First-principles data

- C$_{20}$H$_{26}$O$_{16}$Zn$_2$ (P$\bar{1}$): r2SCAN+rVV10 effective hole mass along a direction 8° from the a axis 2.2 m_e, hole effective mass at 4° from the b axis 15 m_e
- Cs2 S4 U1 (I4/mmm): r2SCAN+rVV10 m$_h$ (∥ ab) 1.1 m_e, c-axis hole mass m$_h$,c 3.8 m_e
- C$_{10}$H$_{14}$FN$_5$O$_5$ (P2$_1$): r2SCAN+rVV10 b-axis hole mass m$_h$,b 3.9 m_e, a-axis hole effective mass 12 m_e
- Bi2 S6 Sm1 Tl3 (C2/m): r2SCAN+rVV10 hole effective mass at 6 degrees from the crystallographic c direction 0.73 m_e, effective mass of holes at 6° to the bc-plane normal 0.99 m_e, b-axis hole mass m$_h$,b 1.1 m_e
- Li3 Mn2 Pa1 Se6 (C2/m): DFT (r2SCAN) hole effective mass m$_h$* at 10° to the [101] axis 0.63 m_e, b-axis hole mass m$_h$,b 0.70 m_e, hole effective mass m$_h$* at 11° to the [10$\bar{1}$] axis 8.3 m_e
- As1 Ca2 O7 V1 (Cm): DFT (r2SCAN) b-axis hole mass m$_h$,b 2.8 m_e, hole effective mass at 5 degrees from the crystallographic c direction 3.4 m_e, effective mass of holes at 5° to the bc-plane normal 10 m_e
- Ca2 K3 O6 W1 (C2/m): r2SCAN+U b-axis hole mass m$_h$,b 36 m_e, effective hole mass along a direction 5° from the a axis 38 m_e
- Cu4 Ge1 P8 (I4$_1$/a): DFT (r2SCAN) m$_h$ (∥ ab) 0.95 m_e, c-axis hole mass m$_h$,c 0.89 m_e
- Er1 F1 O3 Se1 (P2$_1$/c): DFT (r2SCAN) m$_h$* (11° from c*) 1.5 m_e, b-axis hole mass m$_h$,b 7.2 m_e, effective hole mass along a direction 11° from the a axis 9.5 m_e
- C$_6$H$_{17}$Cl$_2$N$_3$O$_5$Pt (P$\bar{1}$): r2SCAN+rVV10 hole effective mass at 7° from the b axis 6.7 m_e, hole effective mass at 11 degrees from the crystallographic c direction 47 m_e
- zinc dinitrate (R$\bar{3}$): DFT (r2SCAN) m$_h$ (∥ ab) 6.2 m_e, c-axis hole mass m$_h$,c 5.3 m_e
- C$_{11}$H$_8$O$_3$ (C2/c): r2SCAN+rVV10 effective hole mass along a direction 7° from the a axis 4.9 m_e, m$_h$* (7° from c*) 12 m_e, b-axis hole mass m$_h$,b 23 m_e
- Ca2HfSnN4 (P2/m): DFT (r2SCAN) b-axis hole mass m$_h$,b 0.31 m_e, effective mass of holes in the [101] direction 0.74 m_e, hole effective mass m$_h$* at 2° to the [10$\bar{1}$] axis 2.7 m_e
- Ag2 As1 Cu1 O4 (P1): DFT (r2SCAN) effective mass of holes at 12° to the bc-plane normal 1.9 m_e, effective mass of holes at 33° to the ac-plane normal 4.0 m_e, hole effective mass at 32 degrees from the crystallographic c direction 12 m_e
- B1 F1 Se1 (C2/m): r2SCAN+rVV10 b-axis hole mass m$_h$,b 0.16 m_e, c-axis hole mass m$_h$,c 4.5 m_e, a-axis hole effective mass 8.0 m_e
- Ag2SnGeSe4 (Pmn21): r2SCAN+rVV10 a-axis hole effective mass 0.16 m_e, b-axis hole mass m$_h$,b 1.1 m_e, c-axis hole mass m$_h$,c 3.3 m_e
- barium metavanadate (C2/m): DFT (r2SCAN) b-axis hole mass m$_h$,b 7.2 m_e, effective hole mass along a direction 2° from the a axis 8.8 m_e, m$_h$* (2° from c*) 16 m_e
- Ge2 S6 Si1 (Ibam): DFT (r2SCAN) c-axis hole mass m$_h$,c 0.92 m_e, a-axis hole effective mass 2.1 m_e, b-axis hole mass m$_h$,b 4.0 m_e
- F2 Mn3 O4 (Cm): r2SCAN+U hole effective mass at 13 degrees from the crystallographic c direction 4.3 m_e, b-axis hole mass m$_h$,b 5.6 m_e, effective mass of holes at 13° to the bc-plane normal 18 m_e
- Bi1 O4 Ru1 (P2$_1$/c): DFT (r2SCAN) b-axis hole mass m$_h$,b 1.7 m_e, hole effective mass at 7 degrees from the crystallographic c direction 1.8 m_e, effective mass of holes at 7° to the bc-plane normal 7.0 m_e
- Ge2 K3 O8 U1 (P$\bar{3}$m1): r2SCAN+U m$_h$ (∥ ab) 23 m_e, c-axis hole mass m$_h$,c 30 m_e
- RaSrS2 (R-3m): r2SCAN+rVV10 m$_h$ (∥ ab) 1.1 m_e, c-axis hole mass m$_h$,c 1.1 m_e
- C$_{17}$H$_{10}$Br$_2$F$_2$N$_6$ (P2$_1$/m): r2SCAN+rVV10 a-axis hole effective mass 0.88 m_e, b-axis hole mass m$_h$,b 1.9 m_e, m$_h$* (⊥ ab plane) 38 m_e
- C$_6$H$_6$BFO$_2$ (P2$_1$/c): r2SCAN+rVV10 b-axis hole mass m$_h$,b 1.8 m_e, a-axis hole effective mass 9.8 m_e
- Br6 Cd2 Co1 (P$\bar{3}$1m): r2SCAN+U+rVV10 m$_h$ (∥ ab) 3.3 m_e, c-axis hole mass m$_h$,c 12 m_e
- K2TcI2Br4 (C2/m): r2SCAN+rVV10 effective mass of holes at 4° to the bc-plane normal 3.6 m_e, hole effective mass at 4 degrees from the crystallographic c direction 5.0 m_e, b-axis hole mass m$_h$,b 7.3 m_e
- C$_{10}$H$_8$N$_2$S$_2$ (C222$_1$): r2SCAN+rVV10 a-axis hole effective mass 6.8 m_e, b-axis hole mass m$_h$,b 7.1 m_e, c-axis hole mass m$_h$,c 28 m_e
- SrAg2SiF8 (P2/m): DFT (r2SCAN) b-axis hole mass m$_h$,b 7.8 m_e, hole effective mass at 4 degrees from the crystallographic c direction 18 m_e
- Cl8 Ga2 Mg1 (C2/c): r2SCAN+rVV10 effective mass of holes at 9° to the bc-plane normal 3.9 m_e, hole effective mass at 9 degrees from the crystallographic c direction 8.9 m_e, b-axis hole mass m$_h$,b 9.8 m_e
- C18H14N2O5 (Cmc21): r2SCAN+rVV10 b-axis hole mass m$_h$,b 22 m_e
- Ag1 Cd3 F20 Hf3 (P6$_3$/m): DFT (r2SCAN) c-axis hole mass m$_h$,c 0.21 m_e
- C$_{22}$H$_{18}$CuN$_{10}$O$_{14}$S$_4$ (P$\bar{1}$): r2SCAN+rVV10 hole effective mass m$_h$* at 15° to the [11$\bar{1}$] axis 14 m_e, hole effective mass m$_h$* at 17° to the [111] axis 26 m_e, hole effective mass m$_h$* at 12° to the [1$\bar{1}$0] axis 45 m_e